Simulation summary

RbNdSe₂(0001) (R3̄m)/CaMoO₄(112) (I4₁/a) junction | r2SCAN+rVV10 | work of separation per unit area: 0.26 J/m^2 | smallest cross-interface atomic separation: 2.69 Å | interface dipole: -1.79 eV
Mg₂ZrN₂ in P3̄m1, trigonal, -3% [0001] uniaxial strain | LDA | calculated E_g: 0.00 eV
LiCdTeI in R3m, rhombohedral | r2SCAN+rVV10 | average QTAIM atomic volume of Li: 4.2 Å³ | average QTAIM atomic volume of Cd: 24.6 Å³ | average QTAIM atomic volume of Te: 48.9 Å³ | average QTAIM atomic volume of I: 57.3 Å³
CaLa₂Cu₂Zn₂Si₄ in Immm, orthorhombic | r2SCAN | ε_1 at 633 nm: 7.8 | imaginary part of the dielectric constant at a wavelength of 633 nm: 20
BaPd₄Bi₂ in I4/mcm, tetragonal | r2SCAN | (ρλ)_max (worst transport axis): 20.9 ×10⁻¹⁶ Ω m²
Hf3MnIr2 in Cmmm, 193Ir Mössbauer spectrum | r2SCAN | Ir isomer shift relative to Ir metal: 1.49 mm/s
YCuOSe in P4/nmm, tetragonal | r2SCAN | density: 6.27 g cm⁻³ | energy relative to competing phases: 13 meV atom⁻¹ | cohesive energy: 5.53 eV/atom
Nb₃B₄(001) (Immm)/InTaO₄(010) (P2/c) junction | r2SCAN+rVV10 (remark: this method failed a lab check: work of separation) | work of separation per unit area: 3.05 J/m^2
MgMnGa₂ in P4/mmm, tetragonal | r2SCAN (remark: metallic, and in good metals electrons carry most of the heat) | Pugh's ductility index (B/G): 1.88 | longitudinal sound velocity v_L: 4.68 km/s | transverse acoustic velocity: 2.61 km/s | Debye-averaged speed of sound: 2.91 km/s | θ_D: 342 K | minimum phonon thermal conductivity: 0.86 W/mK
Ag₂CdSnSe₃Te in Ama2, orthorhombic | r2SCAN | mean atomic volume: 29.6 Å³ per atom
BaEuZn₄Si₃Ge in Amm2, orthorhombic, superlattice with 1/1 periodicity | MGGAC (remark: doubtful) | density of states N(E) averaged over approximately E_F ± 0.4 eV: 0.429 states/eV per atom
TcTeS in F-43m | r2SCAN | absorptive part of the interband relative permittivity at 0.5 eV: 4.3 | absorptive part of the interband relative permittivity at 0.75 eV: 4.8 | absorptive part of the interband relative permittivity at 1 eV: 7.8 | absorptive part of the interband relative permittivity at 1.25 eV: 14 | absorptive part of the interband relative permittivity at 1.5 eV: 15 | absorptive part of the interband relative permittivity at 2 eV: 17
C₁₄H₁₀ClN₃O₄ in P1̄, triclinic | r2SCAN+rVV10 | effective mass m_n* for electrons 21° away from [11̄0]: 12 m_e
Ga(HF2)F2 in C2/c | r2SCAN+rVV10 shifted to the HSE06 gap | optical absorption edge at 1 μm⁻¹ (direct transitions only): 8.26 eV | calculated optical absorption onset relative to E_g: 0.09 eV | optical absorption edge at 10 μm⁻¹ (direct transitions only): 9.12 eV | α at 589 nm (direct transitions only): 0.00 per μm | maximum theoretical PV efficiency for a 0.5-micrometer-thick absorber (direct absorption only): 0.0 %
A-type dipraseodymium trioxide in P3̄m1, trigonal, with r2SCAN cell and atomic positions | TASK (remark: 4f levels left out) | calculated direct gap E_g^dir: 5.52 eV
HfC(100) (Fm3̄m)/Cd(101̄0) (P6₃/mmc) junction, lattice match 4 | r2SCAN+rVV10 | work of separation per unit area: 1.44 J/m^2 | smallest cross-interface atomic separation: 2.29 Å | Φ(HfC) − Φ(Cd): 0.107 eV